Calculated properties

Crystal & Symmetry & Functional & Result \\
\hline
hexagonal RuZr3Sc3Te2 & P-62m, #189 & r2SCAN meta-GGA & interband ε2 (3 eV) 13; interband ε2 (5 eV) 8.1 \\
Mg2IrZn & Pmmn & r2SCAN meta-GGA & interband ε2 (3 eV) 11; interband ε2 (5 eV) 5.2 \\
orthorhombic V3HfB4 & Pmm2, #25 & r2SCAN meta-GGA & interband ε2 (0.5 eV) 44; interband ε2 (0.75 eV) 42; interband ε2 (1 eV) 40; interband ε2 (1.25 eV) 34; interband ε2 (1.5 eV) 26; interband ε2 (2 eV) 20 \\
Ba4Zn3Bi8 & P-4m2 & r2SCAN+rVV10 & interband ε2 (0.5 eV) 32; interband ε2 (0.75 eV) 8.6; interband ε2 (1 eV) 4.6; interband ε2 (1.25 eV) 3.8; interband ε2 (1.5 eV) 4.0; interband ε2 (2 eV) 6.7 \\
trigonal dihafnium sulfide & P-3m1, #164 & r2SCAN meta-GGA & interband ε2 (0.5 eV) 20; interband ε2 (0.75 eV) 22; interband ε2 (1 eV) 22; interband ε2 (1.25 eV) 22; interband ε2 (1.5 eV) 21; interband ε2 (2 eV) 17 \\
rhombohedral ZnAg6 & R-3m, #166 & r2SCAN meta-GGA & interband ε2 (3 eV) 0.40; interband ε2 (5 eV) 3.7 \\
monoclinic SnRhLa & C2/m, #12 & r2SCAN meta-GGA & interband ε2 (3 eV) 14; interband ε2 (5 eV) 9.6 \\
La2In5Ge & Pbam & r2SCAN meta-GGA & interband ε2 (3 eV) 8.2; interband ε2 (5 eV) 7.1 \\
cubic nickel sulfarsenide & P2_13, #198 & r2SCAN meta-GGA & interband ε2 (0.5 eV) 57; interband ε2 (0.75 eV) 19; interband ε2 (1 eV) 18; interband ε2 (1.25 eV) 21; interband ε2 (1.5 eV) 20; interband ε2 (2 eV) 14 \\
cubic IrNi7 & Fm-3m, #225 & r2SCAN meta-GGA & interband ε2 (3 eV) 11; interband ε2 (5 eV) 4.4 \\
orthorhombic Ag3PtBa4 & Pmm2, #25 & r2SCAN meta-GGA & interband ε2 (0.5 eV) 23; interband ε2 (0.75 eV) 16; interband ε2 (1 eV) 16; interband ε2 (1.25 eV) 15; interband ε2 (1.5 eV) 14; interband ε2 (2 eV) 9.6 \\
Rh7Sb & Fm-3m & r2SCAN meta-GGA & interband ε2 (0.5 eV) 146; interband ε2 (0.75 eV) 101; interband ε2 (1 eV) 68; interband ε2 (1.25 eV) 50; interband ε2 (1.5 eV) 42; interband ε2 (2 eV) 30 \\